## PbBO3 (space group R-3, No. 148)
r2SCAN results
net magnetic moment: 0.00 μB/formula unit

## RuCo2Li3O6 (space group C2/m, No. 12)
r2SCAN+U results
remark: the magnetic order is undecided
magnetic moment per formula unit: 0.00 μB

## L21 InAu2Tm
r2SCAN results
remark: other calculations of this phase find no net moment
net magnetic moment: 1.60 μB per formula unit

## Bi3La5 (space group P63/mcm, No. 193)
r2SCAN+rVV10 results
remark: the magnetic order is undecided
total spin moment: 1.65 μB per formula unit

## VAl2O4 (space group Imma, No. 74)
r2SCAN results
net moment per formula unit: 3.00 μB

## AlGaCu (space group F-43m, No. 216)
r2SCAN results
magnetic moment per formula unit: 0.00 μB

## InBiBa2Se5 (space group Cmc21, No. 36)
HSE06 results
total spin moment: 0.00 μB per formula unit

## Rh3Co2Ru3 (space group Pmm2, No. 25)
r2SCAN results
remark: another spin order may be lower
total magnetic moment per formula unit: 4.51 μB

## MnCd2S3 (space group P63mc, No. 186)
r2SCAN+rVV10 results
remark: not the ground state
magnetic moment per formula unit: 5.00 μB

## TiNb2Mo (space group P4/mmm)
r2SCAN results
magnetic moment: 0.00 μB/formula unit

## SrRbCl3 (space group Pm-3m, No. 221)
r2SCAN0 results
total spin moment per formula unit: 0.00 μB

## ScNiAsO6 (space group P312, No. 149)
r2SCAN+U results
net moment per formula unit: 0.00 μB

## PbCs2Se2 (space group C2/c, No. 15)
r2SCAN results
magnetic moment: 0.00 μB per formula unit

## LiNaTeO3 (space group R3, No. 146)
r2SCAN+rVV10 results
magnetic moment: 0.00 μB per formula unit

## La4MnPdN4 (space group Cmmm)
PBEsol results
remark: another spin order may be lower
total spin moment: 3.47 μB/formula unit

## WCrTa2N4 (space group Pm, No. 6)
PBE results
remark: another spin order may be lower
magnetic moment: 1.61 μB/formula unit

## BiTaO4 (space group P21212)
HSE06 results
magnetic moment: 0.00 μB/formula unit

## Bi13Ta3H4 (space group Pmma, No. 51)
r2SCAN results
net moment: 0.00 μB/formula unit

## Heusler Pd2MnGe (space group Fm-3m, No. 225)
PBEsol results
total spin moment: 4.06 μB per formula unit

## Al2ZnSe2S2 (space group C2, No. 5)
r2SCAN results
total spin moment: 0.00 μB per formula unit

## ZrHf2Si2 (space group P4/mbm, No. 127)
r2SCAN results
net magnetic moment: 0.00 μB/formula unit

## Al31Bi (space group Pm-3m)
r2SCAN results
magnetic moment: 0.00 μB/formula unit

## Au3PdTi (space group Cm, No. 8)
LDA results
magnetic moment per formula unit: 0.00 μB

## Mn2PI (space group P3m1, No. 156)
rVV10 results
net magnetic moment: 0.04 μB/formula unit